DFT results

Task: estimate the r2SCAN result for tetragonal FeNiRh4Ga2 (P4/mmm, #123).
Answer: ε_2^inter(3 eV) 16 and ε_2^inter(5 eV) 5.9